Calculated properties

Compound  Symmetry  Case  Method  Calculated band gap [eV]
LaFe4Al8  I4/mmm  -2.25% biaxial strain in the (001) plane  PBEsol+SOC  0.00
Cu5Ag  P-6m2  -  HSE06  0.00
Nb2PtAu  Cmmm  -  r²SCAN  0.00
RuTa2O7F  Cmmm, No. 65  -  HSE06  1.84
IrAlS  Pmn2_1, No. 31  -  HSE06  1.25
Li4Ni2OF7  Cm  -  r2SCAN+U  1.39
SO3  Ama2  -  HSE06+D3  7.00
BaSrLaWO6  P222  -  r2SCAN+U  1.10
Ni5Ir  Cm, No. 8  -  r²SCAN  0.00
RbAgTe  P6_3/mmc, No. 194  -  HSE06  1.39
Y3Zn2Al9  Immm, No. 71  -  r²SCAN  0.00
In6SnTe10  C2  -  HSE06  1.46
Na2HfSO6  R-3, No. 148  -  PBEsol  2.95
Fr2TlZrOF5  I4mm  -  HSE06  5.25
FrIn(SO4)2  C2/m, No. 12  -  HSE06  5.95
Cu3FeSe2S2  Cmm2  -  HSE06  0.00